DFT results

MACE-MPA-0 (machine-learned potential) run on NSc₃Zn in P6₃/m, No. 176 finished: lowest optical phonon at the zone centre (negative if imaginary) = 53.83 cm⁻¹